Computed values

## monoclinic magnesium thioaluminate (MgAl2S4) [No. 7]
PET-MAD, harmonic, on a structure that the potential relaxed and DFT didn't results
upper edge divided by lower edge of the lowest-frequency gap in the phonon spectrum computed with a machine-learning force field (1 without a gap): 1.13
zero-point energy from a machine-learned potential: 51.1 meV/atom
harmonic lattice entropy at 298 K from ML force field phonons: 167.3 J/(mol K)

## rock-salt potassium bromide (KBr)
PBEsol results
average linear thermal expansion coefficient at 300 K: 39.66 ppm/K
mode-averaged Grüneisen parameter at T = 300 K: 1.597
Cp (300 K): 51.84 J/(mol K)
entropy at 298.15 K: 96.30 J/(mol K)
lab value: linear thermal expansion coefficient 40 10⁻⁶/K (from volume expansion, one third of beta), Grüneisen parameter 1.46 (rock-salt, thermodynamic, from thermal expansion, compressibility and specific heat), heat capacity 53.6 J/(mol K) (298 K), standard entropy 95.9 J/(mol K) (cubic, 298 K)

## rock-salt rubidium chloride (RbCl) [No. 225]
PBE results
average linear thermal expansion coefficient at 300 K: 41.55 ppm/K
mode-averaged Grüneisen parameter at T = 300 K: 1.647
Cp (300 K): 52.14 J/(mol K)
entropy at 298.15 K: 98.24 J/(mol K)
lab value: linear thermal expansion coefficient 36 10⁻⁶/K (293 K), Grüneisen parameter 1.439 (rock salt, 298 K), heat capacity 51.2 J/(mol K) (298 K), standard entropy 95.9 J/(mol K) (298 K)

## cubic BaRh4Sb12 [No. 204]
PBEsol, quasi-harmonic to first order, at constant pressure, with the electrons' part, if any results
isobaric heat capacity C_p at 300 K (PBEsol): 418 J/(mol K)